At the DFT-LDA level, 15R-ZnS (R3m, no. 160) shows a unit cell volume (hexagonal axes) of 561.2 Å³, a number of atoms in the cell of 30 and a volume per atom of 18.71 Å³. According to DFT (PBEsol), zinc-blende MgSe has a unit cell volume of 209.2 Å³ and a number of formula units Z of 4. At the r2SCAN meta-GGA level, tetragonal Ga2 Nb5 Sb1 (I4/mcm, no. 140) shows a unit cell volume of 565.1 Å³ and a number of atoms in the cell of 32. According to r2SCAN meta-GGA, tetragonal Ca1 Sn1 (P4/mmm, no. 123) has a unit cell volume of 55.38 Å³, a number of formula units Z of 1 and a volume per atom of 27.69 Å³. At the CHGNet 0.3.0 (machine-learned potential) level, InBi (P4/nmm) (remark: doubtful: it relaxed to a cell whose proportions differ from the given one's by over 8%) shows a unit cell volume of 123.5 Å³ and a number of formula units Z of 2. At the HSEsol level, tetragonal Ag1 Al3 Pr1 (I4mm, no. 107) shows a conventional cell volume of 201.1 Å³, a number of formula units Z of 2 and a volume per atom of 20.11 Å³. At the HSE06 hybrid DFT level, trigonal ordered Cs$_{0.5}$K$_{0.5}$ZnBi (P-3m1, no. 164) shows a conventional cell volume of 219.0 Å³ and a number of atoms in the cell of 6. According to r2SCAN meta-GGA, tetragonal Ga3 Pt1 V4 (P-4m2, no. 115) has a unit cell volume (8 atoms) of 114.1 Å³.